Computed values

According to PET-OMat-S (machine-learned potential), 2H-ZnS (+4.5% shear strain between [0001] and [11-20]) has an E_strain of 3.820 meV per atom and a shearing stress of 1.331 GPa.
According to PET-MAD-S 1.6 (machine-learned potential), ordered Ga0.2Al0.8P (I-4, no. 82) has a lowest zone-center optical phonon frequency (negative if imaginary) of 138.4 1/cm, an average κL at 300 K of 39.81 W/m·K, a κ_lat ⊥ c at 300 K of 40.28 W/m·K, a κL,c(300 K) of 38.87 W/m·K and an isotopically pure lattice thermal conductivity κ_pure at 300 K, averaged over x, y and z of 40.68 W/m·K.
According to r2SCAN+rVV10, CH5MnO4P (Pnma, no. 62) has an energy above the convex hull of 40 meV per atom, a cohesive energy (E_coh) of 4.44 eV atom⁻¹ and a density of 2.35 g/cm3.
At the r²SCAN level, the (101) surface of MnRhB (Pnma) shows an E_vac − EF of 4.19 eV.